| compound | space group | method | cell volume (12 atoms) [Å³] |
|---|---|---|---|
| Ca2SrSnF8 | P4mm | PBE+D3(BJ) | 185.4 |